First-principles data

Calculations on Li3In(AsO4)2 [C2/m] with r2SCAN yield a volume of the conventional unit cell (28 atoms) of 308.8 Å³. Calculations on C14 SrMg2 with PET-OMAD-S (machine-learned potential) yield a volume of the conventional unit cell of 365.1 Å³ and a number of atoms in the cell of 12. With r2SCAN, we obtain for ZrAl2Si [I-4m2] a volume of the conventional unit cell (Z = 2) of 131.4 Å³. With r2SCAN+D3(BJ)-ATM, we obtain for Sc6O [P-31m] a volume of the conventional unit cell (Z = 1) of 144.9 Å³. Calculations on K4PtP2S8 [P-1] with MACE-MPA-0+D3(BJ) (machine-learned potential) yield a volume of the conventional unit cell (15 atoms) of 380.6 Å³. Calculations on HfTaFe6 [P-6m2] with r2SCAN yield a volume of the conventional unit cell of 325.7 Å³ and a number of formula units Z of 3. Calculations on NaCaAsO4 [Pnma] with PBE yield a volume of the conventional unit cell (28 atoms) of 413.9 Å³ and a volume per atom of 14.78 Å³. Calculations on Cu2SnTaTe5 [P1] with r2SCAN+rVV10 yield a volume of the conventional unit cell of 1060 Å³ and a number of atoms in the cell of 36. With HSE06, we obtain for GaSbO4 [Pmc21] a volume of the conventional unit cell of 140.5 Å³, a number of atoms in the cell of 12 and a volume per atom of 11.71 Å³. With r2SCAN, we obtain for LiMnF3 [P-1] a volume of the conventional unit cell (20 atoms) of 226.6 Å³ and a volume per atom of 11.33 Å³. Calculations on ScAgCrWO8 [I-4m2] with HSE06 yield a volume of the conventional unit cell (Z = 2) of 320.5 Å³. Calculations on PbSi11 [P3m1] with r2SCAN yield a volume of the conventional unit cell of 257.5 Å³, a number of formula units Z of 1 and a volume per atom of 21.46 Å³. Calculations on Ca6RhBi2 [P-62m] with r2SCAN+rVV10 yield a volume of the conventional unit cell (Z = 1) of 270.4 Å³ and a volume per atom of 30.04 Å³. Calculations on YRhSi [Pnma] with r2SCAN yield a volume of the conventional unit cell (Z = 4) of 215.9 Å³. Calculations on NH3BH3 [Cmc21] with r2SCAN+rVV10 yield a volume of the conventional unit cell (32 atoms) of 237.4 Å³. Calculations on SnPt3S4Se2Te2 [Cm] with rVV10 yield a volume of the conventional unit cell (24 atoms) of 546.8 Å³. With r2SCAN+rVV10, we obtain for Li3Ti2V3FeCo4Ge5 [Imm2] a volume of the conventional unit cell of 445.7 Å³ and a number of atoms in the cell of 36. Calculations on defect chalcopyrite ZnGa2Te4 with r2SCAN+rVV10 yield a volume of the conventional unit cell (14 atoms) of 421.1 Å³. Calculations on hcp Ag [P63/mmc] with PBEsol yield a volume of the conventional unit cell (2 atoms) of 33.39 Å³. With r2SCAN+U, we obtain for Cs13Fe4O17 [P1] a volume of the conventional unit cell (Z = 1) of 806.1 Å³. Calculations on La3GaO [Pm-3m] with sX-LDA yield a volume of the conventional unit cell of 122.1 Å³ and a number of formula units Z of 1. Calculations on Zr3O3N2 [C2] with r2SCAN yield a volume of the conventional unit cell (32 atoms) of 461.8 Å³ and a volume per atom of 14.43 Å³. With r2SCAN, we obtain for LaIr4Zn [P-6m2] a volume of the conventional unit cell (Z = 1) of 105.4 Å³. Calculations on Y3AgZn2 [P-3m1] with PBEsol yield a volume of the conventional unit cell of 133.7 Å³ and a number of atoms in the cell of 6.